First-principles data

DFT (r2SCAN) predicts that Ge₃C₂ [Imm2] has a conventional cell volume (Z = 4) of 274.1 Å³.
r²SCAN+rVV10 gives Sn₂Ta₃HS₆ [P6₃/mcm] a conventional cell volume (Z = 2) of 476.4 Å³ and a volume per atom of 19.85 Å³.
DFT (r2SCAN) predicts that CaMg2SbAs [P3m1] has a conventional cell volume (5 atoms) of 129.3 Å³.
DFT (r2SCAN) predicts that WTiSiC₃ [P3m1] has a conventional cell volume of 72.57 Å³ and a number of formula units Z of 1.